SrSiF6 [R-3m]
functional: r²SCAN+rVV10
cell volume V (hexagonal axes): 274.1 Å³
number of atoms in the cell: 24

GaCuNb4 [I422]
functional: DFT-HSE06
unit cell volume (Z = 2): 197.4 Å³